At the r²SCAN level, Ca2Ni6As5 (space group #139) shows a Bader partial charge averaged over Ca sites of 1.41 e, a Bader partial charge averaged over Ni sites of 0.02 e and a Bader partial charge averaged over As sites of -0.59 e.